Computed values

PET-MAD-S 1.6+D3(BJ) (machine-learned potential) run on InGaTe3 [P63/mmc] finished: volume of the conventional unit cell (Z = 2) = 317.5 Å³, volume per atom = 31.75 Å³
DFT-PBE run on CuS [P6_3mc, #186] finished: volume of the conventional unit cell (8 atoms) = 142.2 Å³, volume per atom = 17.77 Å³
DFT-PBEsol run on UFe2Ge2 [I4/mmm] (remark: doubtful) finished: volume of the conventional unit cell = 150.4 Å³, number of formula units Z = 2
DFT-PBEsol run on Ni3Sn4 [C2/m] finished: volume of the conventional unit cell (14 atoms) = 244.4 Å³
DFT-r2SCAN run on Ag2La2O5 [C2/m, #12] finished: volume of the conventional unit cell = 273.7 Å³, number of atoms in the cell = 18
DFT-PBEsol run on BaSe3 [Aea2] finished: volume of the conventional unit cell = 489.7 Å³, number of formula units Z = 4
DFT-r2SCAN run on Zn2OS [I-42d, #122] finished: volume of the conventional unit cell (Z = 4) = 243.4 Å³
r2SCAN+D4 run on C8H5ClAs4 [P-1, #2] finished: volume of the conventional unit cell = 551.0 Å³, number of formula units Z = 2